{"compound": "Rh₇ScCa₂As₃", "space_group": "I4̄m2", "method": "r²SCAN", "reflectivity for light of wavelength 450 nm [%]": 54, "reflectivity for light of wavelength 550 nm [%]": 52, "reflectivity for light of wavelength 633 nm [%]": 59, "reflectivity for light of wavelength 650 nm [%]": 59}